Computed values

We ran DFT-r2SCAN on epsilon-Co (space group No. 213) and found that its E above hull is 60 meV atom⁻¹, its cohesive energy (E_coh) is 4.67 eV per atom, its DOS at the Fermi level is 0.71 per eV per atom, its γ_band is 1.67 mJ/(mol K²) and its density is 8.97 g/cm3. In the lab, Co (P63/mmc) shows a cohesive energy of 101.6 kcal/mol, or 4.406 eV per atom (enthalpy of atomization) and a Sommerfeld coefficient of 4.73 mJ/(mol K²) (low-temperature specific heat). In the lab, Co (hexagonal, P63/mmc) shows a density of 8.8 g/cm³ (293 K).
We ran PET-OMAD-S (machine-learned potential) on PtSi2 (space group Fm-3m) and found that its mean coefficient of linear thermal expansion at T = 300 K is 10.37 ×10⁻⁶ K⁻¹, its Gruneisen gamma at 300 K is 2.015, its molar heat capacity at constant pressure and 300 K is 67.59 J/(mol K) and its entropy (298.15 K) is 80.61 J/(mol K).
When La2CoP (space group Amm2) is calculated with DFT-r2SCAN, the E above hull is 154 meV atom⁻¹, the cohesive energy (E_coh) is 4.79 eV per atom, the DOS at the Fermi level is 0.47 per eV per atom, the γ_band is 4.44 mJ/(mol K²) and the density is 6.31 g/cm3.
We ran DFT-r2SCAN on BeP2 (space group No. 14) and found that its vib. entropy (50 K) is 1.2 J/(mol K), its vib. entropy (100 K) is 8.1 J/(mol K), its vib. entropy (200 K) is 27.3 J/(mol K), its vib. entropy (298 K) is 46.5 J/(mol K), its vib. entropy (600 K) is 90.3 J/(mol K) and its vib. entropy (1000 K) is 126.6 J/(mol K).
When wolframite WNiO4 is calculated with r2SCAN+U, the vib. entropy (50 K) is 5.4 J/(mol K), the vib. entropy (100 K) is 23.4 J/(mol K), the vib. entropy (200 K) is 67.2 J/(mol K), the vib. entropy (298 K) is 106.2 J/(mol K), the vib. entropy (600 K) is 193.8 J/(mol K) and the vib. entropy (1000 K) is 265.8 J/(mol K). In experiments on it, the standard entropy is 118 J/(mol K) (monoclinic, 298 K).
We ran PBEsol+DMFT on CoSbS (space group No. 31) (on the lattice of CoAsS) and found that its coefficient of the T-linear term in the electronic heat capacity is 0.291 mJ/(mol K²).
We ran PET-OMAD-S (machine-learned potential) on HfGe2TiO8 (space group Cmm2) and found that its wavenumber of the lowest-lying optical phonon at the Brillouin zone centre (negative if imaginary) is 78.18 cm-1, its mean coefficient of linear thermal expansion at T = 300 K is 5.767 ×10⁻⁶ K⁻¹, its Gruneisen gamma at 300 K is 1.245, its molar heat capacity at constant pressure and 300 K is 224.3 J/(mol K) and its entropy (298.15 K) is 209.0 J/(mol K).
When NiLaSi3 (space group No. 107) is calculated with DFT-r2SCAN, the E above hull is 1 meV atom⁻¹, the cohesive energy (E_coh) is 5.18 eV per atom, the DOS at the Fermi level is 0.21 per eV per atom, the γ_band is 2.45 mJ/(mol K²) and the density is 5.52 g/cm3.
When Bi3SbTe6 (space group No. 166) is calculated with r2SCAN+rVV10, the vib. entropy (50 K) is 112 J/(mol K), the vib. entropy (100 K) is 246 J/(mol K), the vib. entropy (200 K) is 407 J/(mol K), the vib. entropy (298 K) is 504 J/(mol K), the vib. entropy (600 K) is 677 J/(mol K) and the vib. entropy (1000 K) is 804 J/(mol K).
When AlY2Si2 (space group No. 71) is calculated with DFT-r2SCAN, the E above hull is 0.0 meV atom⁻¹, the cohesive energy (E_coh) is 5.01 eV per atom, the DOS at the Fermi level is 0.46 per eV per atom, the γ_band is 5.45 mJ/(mol K²) and the density is 4.26 g/cm3.
We ran PBEsol+DMFT on TiC (space group No. 187) and found that its coefficient of the T-linear term in the electronic heat capacity is 0.678 mJ/(mol K²). Experimentally, TiC (B1 (NaCl type), Fm-3m) has a Sommerfeld coefficient of 0.51 mJ/(mol K²).
When ordered La3SbTe0.5Se1.5 (space group No. 12) is calculated with r2SCAN+rVV10, the E above hull is 17 meV atom⁻¹, the cohesive energy (E_coh) is 5.42 eV per atom, the DOS at the Fermi level is 0.44 per eV per atom, the γ_band is 6.24 mJ/(mol K²), the density is 6.39 g/cm3 and the formation energy per atom including spin-orbit coupling is -1.956 eV per atom.